DFT results

calcium lead telluride (Ca₃PbTe₄) (#221) / DFT-PBEsol (remark: doubtful) / direction-averaged optical dielectric constant: 9.826 / direction-averaged n(0): 3.135
ordered K₀.₇₅Na₀.₂₅I (#221) / DFT-PBEsol / direction-averaged optical dielectric constant: 3.076 / direction-averaged n(0): 1.754 / refractive index difference ne − no: 0.000